First-principles data

compound & space group & functional & C$_V$,m at 50 K [J/(mol K)] & C$_V$,m at 100 K [J/(mol K)] & C$_V$,m at 200 K [J/(mol K)] & C$_V$,m at 298 K [J/(mol K)] & C$_V$,m at 600 K [J/(mol K)] & C$_V$,m at 1000 K [J/(mol K)] \\
\hline
cubic Pm$_2$O$_3$ & Ia$\bar{3}$ & r2SCAN & 19.0 & 47.5 & 87.0 & 104.0 & 119.0 & 122.5 \\
orthorhombic TlAgThSe$_3$ & Cmcm & r2SCAN+rVV10 & 79.8 & 121.2 & 141.6 & 145.8 & 148.8 & 149.4 \\
orthorhombic Ga$_2$MoO$_4$(SeO$_3$)$_2$ & Pnma & r2SCAN & 45 & 117 & 218 & 274 & 340 & 362 \\
hexagonal Ho$_6$MnTe$_2$ & P$\bar{6}$2m & r2SCAN+rVV10 & 120.6 & 187.2 & 214.2 & 219.6 & 223.2 & 224.1 \\
alpha-ZrNBr & - & r2SCAN+rVV10 & 17.7 & 34.5 & 52.5 & 61.5 & 70.8 & 73.2 \\
cubic Ti$_7$VN$_8$ & Fm$\bar{3}$m & r2SCAN & 16 & 90 & 219 & 293 & 366 & 387 \\
RuSi4P4 & P1 & r2SCAN & 15.3 & 63.9 & 143.1 & 180.0 & 211.5 & 219.6 \\
rhombohedral ordered CdSe$_{0.2}$S$_{0.8}$ & R3m & r2SCAN+rVV10 & 18.4 & 31.6 & 43.2 & 46.6 & 49.0 & 49.6 \\